At the DFT-PBEsol level, rhombohedral SnPt2Zr2Si (R3m, rhombohedral) shows a cell volume V (hexagonal axes) of 358.9 Å³, a number of atoms in the cell of 18 and a volume per atom of 19.94 Å³.
According to r2SCAN+U, α-FeNaO2 (R-3m, rhombohedral) has a cell volume (hexagonal axes, Z = 3) of 127.4 Å³.
According to DFT (r2SCAN), rhombohedral NbZrC2 (R3m, rhombohedral) has a volume of the unit cell (hexagonal axes) of 148.8 Å³, a number of atoms in the cell of 12 and a volume per atom of 12.40 Å³.
According to DFT (r2SCAN), SnO2 (P3221) has a unit cell volume of 150.3 Å³ and a number of atoms in the cell of 9.